LaSnSb2 [C2221] | r2SCAN+rVV10 | shortest Sn–Sn bond length: 2.97 Å | nearest-neighbour bond length d(Sn–Sb): 2.99 Å | shortest Sb–Sb bond length: 3.20 Å | nearest-neighbour bond length d(La–Sb): 3.31 Å
Y5Au2Si2 [Cmce] | r2SCAN | shortest Si–Si bond length: 2.53 Å | nearest-neighbour bond length d(Y–Au): 2.94 Å | nearest-neighbour bond length d(Y–Si): 2.99 Å